{"formula": "Sr2GaNbO6", "sg": "P4/mmm", "xc": "PBEsol", "conventional cell volume (10 atoms) [Å³]": 123.9}
{"formula": "Ge₄SSe₂Te", "sg": "Pm, No. 6", "xc": "rev-vdW-DF2", "cell volume [Å³]": 194.1, "number of formula units Z": 1, "volume per atom [Å³]": 24.27}
{"formula": "NbO₆Sr₂Zr", "sg": "P4/mmm, No. 123", "xc": "PBEsol", "volume of the conventional unit cell [Å³]": 135.5, "number of atoms in the cell": 10}
{"formula": "manganese dioxide (MnO₂)", "sg": "P3̄1m, No. 162", "xc": "r2SCAN+U", "volume of the unit cell (Z = 3) [Å³]": 81.36}
{"formula": "zinc-blende aluminum nitride", "xc": "r2SCAN", "volume of the unit cell (8 atoms) [Å³]": 83.29, "volume per atom [Å³]": 10.41}
{"formula": "cubic Laves phase LaAl2", "sg": "Fd-3m", "xc": "r2SCAN+rVV10", "volume of the conventional unit cell (24 atoms) [Å³]": 533.5, "volume per atom [Å³]": 22.23}
{"formula": "AlSb₂Ti₄", "sg": "I4/mcm, No. 140", "xc": "r2SCAN", "conventional cell volume (28 atoms) [Å³]": 546.3, "volume per atom [Å³]": 19.51}
{"formula": "cubic perovskite cesium cadmium bromide", "sg": "Pm3̄m, No. 221", "xc": "r2SCAN", "cell volume V (5 atoms) [Å³]": 170.8}
{"formula": "AuInTe₂", "sg": "Ibam, No. 72", "xc": "r2SCAN+rVV10", "unit cell volume (16 atoms) [Å³]": 503.0}
{"formula": "Fe2Pt3Ni3", "sg": "P-4m2", "xc": "PET-OMat-S (machine-learned potential)", "cell volume V (Z = 1) [Å³]": 103.0, "volume per atom [Å³]": 12.88}
{"formula": "NbVN2", "sg": "Imm2", "xc": "PBEsol", "unit-cell volume (8 atoms) [Å³]": 76.61, "volume per atom [Å³]": 9.576}
{"formula": "Mo₂N₃W", "sg": "P3̄m1, No. 164", "xc": "MACE-MPA-0 (machine-learned potential)", "unit-cell volume [Å³]": 119.4, "number of formula units Z": 2}